Compound; Symmetry; System; Theory; Result
YMoC2; Pnma; neutral Y vacancy, Y-rich; DFT (r2SCAN); "unrelaxed formation energy 6.30 eV; change of net moment 0.0 μB"
Ni₁₂Tm₂P₇; P-6; neutral thulium vacancy (V_Tm), site 1d at 1/3 2/3 0.5, Tm-rich; DFT (r2SCAN); "unrelaxed formation energy 4.05 eV; change of net moment without 4f moments 0.0 μB"
CrO2; Pnma; neutral Cr vacancy, Cr-rich; r²SCAN+U; "unrelaxed formation energy 10.03 eV; change of net moment -6 μB"
ceria (CeO₂); Fm-3m; neutral oxygen vacancy (V_O), O-rich; DFT (r2SCAN); "unrelaxed formation energy 4.93 eV; change of net moment 0.0 μB"
Hg₂GeSiP₄; I-4; neutral mercury vacancy (V_Hg), site 2c at 0 0.5 0.25, Hg-rich; DFT (r2SCAN); "unrelaxed formation energy 2.40 eV; change of net moment 0.0 μB"
Ag₂La₂O₅; C2/m; neutral lanthanum vacancy (V_La), La-rich; DFT (r2SCAN); "unrelaxed formation energy 12.90 eV; change of net moment 0.0 μB"
W₅N₆; P6₃/mcm; neutral nitrogen vacancy (V_N), N-rich; DFT (r2SCAN); "unrelaxed formation energy 3.25 eV; change of net moment 0.0 μB"
Pt₄Y₃Ge₆; P2₁/m; neutral germanium vacancy (V_Ge), site 2e at 0.38 0.25 0.5, Ge-rich; DFT (r2SCAN); "unrelaxed formation energy 1.00 eV; change of net moment 0.0 μB"
Ti3Pt; Pm-3n; neutral Pt vacancy, Pt-rich; DFT (r2SCAN); unrelaxed formation energy 5.85 eV
GaNbO4; C2/m; neutral Ga vacancy, Ga-rich; DFT (r2SCAN); "unrelaxed formation energy 11.58 eV; change of net moment 1 μB"
In₂S; P31m; neutral indium vacancy (V_In), site 3c at 0.29 0 0, In-rich; r²SCAN+rVV10; unrelaxed formation energy 0.47 eV
cubic Laves phase Co₂Nb; -; neutral niobium vacancy (V_Nb), Nb-rich; DFT (r2SCAN); "unrelaxed formation energy 2.87 eV; change of net moment -0.5 μB"